## ScHBrI [P6_3mc], in the YHBrI lattice
r²SCAN+D3(BJ) results
lowest optical phonon at the zone centre (negative if imaginary): 12.10 cm⁻¹

## NbNi2Al [P63/mmc]
PET-OMat-S (machine-learned potential) results
remark: without LO-TO splitting
highest zone-center phonon frequency: 371 cm-1